Calculated properties

At the r²SCAN+rVV10 level, Pr2Bi (I4/mmm) shows a sizes of spin moments without 4f moments (with spin-orbit coupling, Pr) of 0.23 μB and a net spin moment without 4f moments (with spin-orbit coupling) of 0.92 μB per formula unit.